Calculated properties

| compound | theory | net magnetic moment [μB per atom] |
|---|---|---|
| L12 Rh3Th | SCAN | 0.00 |